Simulation summary

TiNi austenite was studied in TPSS, where its unit cell volume equals 26.44 Å³, its number of atoms in the cell equals 2 and its volume per atom equals 13.22 Å³. Within PET-OMAD-S (machine-learned potential), ZnTe in F-43m is found to have a unit cell volume of 224.1 Å³, a number of atoms in the cell of 8 and a volume per atom of 28.01 Å³. stannite Ag2CdSnSe4 was studied in r2SCAN+rVV10, where its cell volume V (Z = 2) equals 440.6 Å³. Within LDA, TiCoGe in #186 is found to have a volume of the conventional unit cell (Z = 2) of 79.71 Å³. Within GGA-PBE, Hf3Mo3CN5 in #10 is found to have a unit cell volume (Z = 1) of 134.4 Å³. Within r2SCAN+D3(BJ), MgZn2Hg3Se4Te2 in #8 is found to have a conventional cell volume (24 atoms) of 671.1 Å³. InAl2N2P in #156 was studied in PET-MAD-S 1.6 (machine-learned potential), where its cell volume (6 atoms) equals 90.70 Å³. Fe4Co3Si in Im-3m was studied in r²SCAN, where its unit cell volume (16 atoms) equals 181.9 Å³. Within r2SCAN+SOC, NaCl-type ScS is found to have a unit cell volume (8 atoms) of 141.4 Å³. Within GGA-PBE, Ga3AsBi2 in #44 is found to have a unit-cell volume of 360.0 Å³ and a number of formula units Z of 2. Within HSE06+D3, Ti(NO3)4 in P21/c is found to have a cell volume of 903.0 Å³ and a number of atoms in the cell of 68. SnGeSe2 in #31 was studied in rVV10, where its cell volume equals 215.5 Å³ and its number of atoms in the cell equals 8.